Ti3Nb (Pmmn); r²SCAN; total spin moment 0.00 μB/formula unit
CrCd3 (Pm-3m); LDA (remark: not the ground state); total spin moment 3.72 μB/formula unit
PtGa4Ge3Te6 (P-3m1); r2SCAN+rVV10; total spin moment 0.00 μB/formula unit
MnRuAs2 (Pmn21); r²SCAN; total spin moment 3.17 μB/formula unit
ThGeTe (P4/nmm); r2SCAN+rVV10; total spin moment 0.00 μB/formula unit
Er11Au3 (P21/m); PBEsol (remark: 4f moments left out); total spin moment 0.00 μB/formula unit
RhPd7Se (Amm2); PBE; total spin moment 0.00 μB/formula unit
HgZn4S5 (I-4); r²SCAN; total spin moment 0.00 μB/formula unit
Ba2RuTaO6 (P4/mmm); PBE (remark: another spin order may be lower); total spin moment 1.04 μB/formula unit
La3O4 (R-3m); r²SCAN; total spin moment 0.00 μB/formula unit
AgGa(SeO4)2 (C2/m); r2SCAN+rVV10; total spin moment 0.00 μB/formula unit
AlTiTaN4 (I-4m2); r²SCAN; total spin moment 0.00 μB/formula unit
NiZnF4 (I-4); PBEsol+SOC (remark: another spin order may be lower); total spin moment 1.97 μB/formula unit
hexagonal Gd2O3; PBEsol (remark: other calculations of this phase find no net moment); total spin moment 14.0 μB/formula unit
GeAs (R3m); optB86b-vdW; total spin moment 0.00 μB/formula unit
SrPbFeTaO6 (F-43m); PBEsol (remark: not the ground state); total spin moment 4.91 μB/formula unit
FeRuIr4 (Cmc21); r²SCAN; total spin moment 0.00 μB/formula unit
Tl2LiFeF6 (P-3m1); PBEsol (remark: another spin order may be lower); total spin moment 5.0 μB/formula unit
Ta3Mn2Fe (P4/mmm); optB88-vdW+SOC; total spin moment 0.59 μB/formula unit
Fe3Mn6GeSi2 (P-3m1); WC (remark: another spin order may be lower); total spin moment 6.57 μB/formula unit
Cs2PtI6 (Fm-3m); HSEsol; total spin moment 0.00 μB/formula unit
Ba8Ga8O19 (C2/m); r²SCAN; total spin moment 0.00 μB/formula unit
K2W3Mo3Se6 (P321); r²SCAN; total spin moment 0.00 μB/formula unit
NaGeSi5 (Pnma); r²SCAN; total spin moment 0.00 μB/formula unit
Ga2Ge2O7 (P2/m); r²SCAN; total spin moment 0.00 μB/formula unit
Gd2Ni2O5 (P4/mmm); r2SCAN+U; total spin moment 0.00 μB/formula unit
CaAl2C2 (P-3m1); r²SCAN; total spin moment 0.00 μB/formula unit
Ca2Rh3Al (R-3m); r²SCAN; total spin moment 0.00 μB/formula unit
CaNiCo2O6 (Pnma); r²SCAN; total spin moment 0.00 μB/formula unit
Ca2MoO4 (Pbca); r2SCAN+U+rVV10; total spin moment 0.00 μB/formula unit
anti-K2NiF4-type Ba4As2O; r2SCANh; total spin moment 0.00 μB/formula unit
Ba2NiCl4I2 (I4/mmm); LDA (remark: another spin order may be lower); total spin moment 1.94 μB/formula unit